DFT results

orthorhombic potassium thallium arsenide (K3TlAs2) (Ibam) | r2SCAN+rVV10 | theoretical smallest direct band-gap energy Eg,dir: 0.68 eV | theoretical Eg (with SOC): 0.64 eV